{"formula": "Ta6W5Mn", "sg": "Immm", "xc": "r²SCAN", "remark": "metallic, and in good metals electrons carry most of the heat", "speed of longitudinal sound waves [km/s]": 4.10, "transverse wave speed cT [km/s]": 2.28, "average sound speed v_avg [km/s]": 2.54, "θD [K]": 296, "minimal lattice thermal conductivity (k_min) [W/(m K)]": 0.74}